- Cs2AmO2F4 in C2/m, #12: r2SCAN meta-GGA E_f -2.9 eV per atom